First-principles data

TiTeS (P3m1) by r²SCAN+rVV10, harmonic => lowest Γ-point optical phonon frequency (r2SCAN, negative if imaginary) 121 cm⁻¹, highest Γ-point phonon frequency without LO-TO splitting (r2SCAN) 352 cm⁻¹, lowest r2SCAN phonon frequency at zone-boundary points q = G/2 (negative if imaginary) 26 cm⁻¹, frequency of the strongest phonon instability calculated with r2SCAN (imaginary shown as negative, 0 if no mode is unstable) 0 cm⁻¹, upper limit of the r2SCAN phonon spectrum 352 cm⁻¹, mean vibrational frequency from the r²SCAN functional 187 cm⁻¹
Ga2GeO5 (Pnnm) by r²SCAN+rVV10, harmonic => lowest Γ-point optical phonon frequency (r2SCAN, negative if imaginary) -31 cm⁻¹, highest Γ-point phonon frequency without LO-TO splitting (r2SCAN) 952 cm⁻¹, lowest r2SCAN phonon frequency at zone-boundary points q = G/2 (negative if imaginary) 38 cm⁻¹, r2SCAN imaginary soft-mode frequency (most negative value, 0 if none) -31 cm⁻¹, upper limit of the r2SCAN phonon spectrum 952 cm⁻¹
YPt2Be2C (I4/mmm) by r²SCAN, harmonic => lowest Γ-point optical phonon frequency (r2SCAN, negative if imaginary) 75 cm⁻¹, highest Γ-point phonon frequency without LO-TO splitting (r2SCAN) 1043 cm⁻¹, lowest r2SCAN phonon frequency at zone-boundary points q = G/2 (negative if imaginary) 41 cm⁻¹, r2SCAN imaginary soft-mode frequency (most negative value, 0 if none) 0 cm⁻¹, upper limit of the r2SCAN phonon spectrum 1071 cm⁻¹, mean vibrational frequency from the r²SCAN functional 316 cm⁻¹
Cs2KAuO (Cmcm) by r²SCAN+rVV10, harmonic => lowest Γ-point optical phonon frequency (r2SCAN, negative if imaginary) 12 cm⁻¹, highest Γ-point phonon frequency without LO-TO splitting (r2SCAN) 364 cm⁻¹, lowest r2SCAN phonon frequency at zone-boundary points q = G/2 (negative if imaginary) -20 cm⁻¹, r2SCAN imaginary soft-mode frequency (most negative value, 0 if none) -20 cm⁻¹, upper limit of the r2SCAN phonon spectrum 364 cm⁻¹
orthorhombic silicon mononitride (SiN) (Cmc2$_{1}$, #36) by r²SCAN, harmonic => lowest Γ-point optical phonon frequency (r2SCAN, negative if imaginary) 243 cm⁻¹, highest Γ-point phonon frequency without LO-TO splitting (r2SCAN) 967 cm⁻¹, lowest r2SCAN phonon frequency at zone-boundary points q = G/2 (negative if imaginary) 92 cm⁻¹, r2SCAN imaginary soft-mode frequency (most negative value, 0 if none) 0 cm⁻¹, upper limit of the r2SCAN phonon spectrum 1092 cm⁻¹, mean vibrational frequency from the r²SCAN functional 570 cm⁻¹
CsCaAuHg3 (P3m1) by r²SCAN, harmonic => lowest Γ-point optical phonon frequency (r2SCAN, negative if imaginary) 36 cm⁻¹, highest Γ-point phonon frequency without LO-TO splitting (r2SCAN) 137 cm⁻¹, lowest r2SCAN phonon frequency at zone-boundary points q = G/2 (negative if imaginary) 13 cm⁻¹, r2SCAN imaginary soft-mode frequency (most negative value, 0 if none) 0 cm⁻¹, upper limit of the r2SCAN phonon spectrum 150 cm⁻¹, mean vibrational frequency from the r²SCAN functional 69 cm⁻¹
tetragonal LuLiO$_{2}$ (I4$_{1}$/amd, #141) by r²SCAN, harmonic => lowest Γ-point optical phonon frequency (r2SCAN, negative if imaginary) 121 cm⁻¹, highest Γ-point phonon frequency without LO-TO splitting (r2SCAN) 525 cm⁻¹, lowest r2SCAN phonon frequency at zone-boundary points q = G/2 (negative if imaginary) 65 cm⁻¹, r2SCAN imaginary soft-mode frequency (most negative value, 0 if none) 0 cm⁻¹, upper limit of the r2SCAN phonon spectrum 695 cm⁻¹, mean vibrational frequency from the r²SCAN functional 299 cm⁻¹
rhombohedral KCs$_{4}$Br$_{5}$ (R$\bar{3}$m, #166) by r²SCAN+rVV10, harmonic => lowest Γ-point optical phonon frequency (r2SCAN, negative if imaginary) 27 cm⁻¹, highest Γ-point phonon frequency without LO-TO splitting (r2SCAN) 134 cm⁻¹, lowest r2SCAN phonon frequency at zone-boundary points q = G/2 (negative if imaginary) 14 cm⁻¹, r2SCAN imaginary soft-mode frequency (most negative value, 0 if none) 0 cm⁻¹, upper limit of the r2SCAN phonon spectrum 140 cm⁻¹, mean vibrational frequency from the r²SCAN functional 68 cm⁻¹